[WC] wolframite-type MnWO₄: cell volume V (Z = 2) = 135.2 Å³
[PET-OMat-S (machine-learned potential)] Ga2BNAs2 (P3m1): unit cell volume (Z = 2) = 194.8 Å³, volume per atom = 16.24 Å³
[MACE-MPA-0 (machine-learned potential)] tetragonal WMnFeGa (P4₂22): unit cell volume = 209.2 Å³, number of atoms in the cell = 16, volume per atom = 13.07 Å³
[rVV10] rhombohedral Sb₂Se₂Te (R3̄m): unit-cell volume (hexagonal axes) = 450.4 Å³, number of formula units Z = 3
[r2SCAN] tetragonal TiVSb (P4/nmm): unit cell volume = 106.9 Å³, number of formula units Z = 2, volume per atom = 17.81 Å³
[MACE-MPA-0 (machine-learned potential)] orthorhombic ordered Si₁.₅Ge₀.₅C (Imm2): volume of the conventional unit cell (12 atoms) = 159.4 Å³, volume per atom = 13.29 Å³
[r2SCAN+D4] monoclinic LaAsS (P2₁/m): cell volume V = 288.0 Å³, number of formula units Z = 4, volume per atom = 24.00 Å³
[HSE06] trigonal BaSn₂Te₃ (P3̄m1): volume of the unit cell = 431.0 Å³, number of formula units Z = 2
[PET-MAD-S 1.6 (machine-learned potential)] rhombohedral Mg₃ZnTe₄ (R3̄m): unit-cell volume (hexagonal axes) = 618.4 Å³, number of formula units Z = 3
[PBE] LuAuSn (P63mc): unit-cell volume (6 atoms) = 139.2 Å³
[r2SCAN+rVV10] tetragonal InSb₃O₆ (I4̄2m): unit cell volume (80 atoms) = 1209 Å³
[PBEsol] rhombohedral GaInPAs (R3m): unit cell volume (hexagonal axes) = 288.7 Å³, number of formula units Z = 3, volume per atom = 24.06 Å³